Simulation summary

PET-OMat-S (machine-learned potential) predicts that SrCaIr4Ge4 (space group Cmmm) (+1.5% biaxial strain in the (001) plane) has a softest optical mode frequency at q = 0 (negative if unstable) of 66.89 cm-1.

r2SCAN+rVV10 gives the (312̄) surface of Ti₄HfN₄ (space group C2/m) a work function of 2.84 eV.